Calculated properties

Within DFT (PBEsol), B2 PdBe is found to have an average linear thermal expansion coefficient at room temperature of 10.81 10⁻⁶/K, a macroscopic Grüneisen parameter at room temperature of 1.922, an isobaric heat capacity at room temperature of 43.62 J/(mol K) and a S(298.15 K) of 48.06 J/(mol K).